Computed values

[r2SCAN+U] CuTiO3 (copper titanium oxide) in P-1: magnetic moment = 0.00 μB per formula unit
[r2SCAN] intermetallic Ti6VGa5 in P2/m: net moment per formula unit = 0.00 μB